{"formula": "orthorhombic TiO3", "sg": "Cmcm", "xc": "r²SCAN+D3(BJ)", "energy of formation [eV/atom]": -2.3}
{"formula": "tetragonal Mg2Pt9Ge", "sg": "P4/mmm", "xc": "DFT-r2SCAN", "energy of formation [eV/atom]": -0.5}
{"formula": "tetragonal ordered In0.5Ga0.375Al0.125As", "sg": "P-4m2", "xc": "DFT-r2SCAN", "energy of formation [eV/atom]": -0.4}
{"formula": "rhombohedral Al2C", "sg": "R-3m", "case": "NSP calculation", "xc": "DFT-r2SCAN", "energy of formation [eV/atom]": 0.0}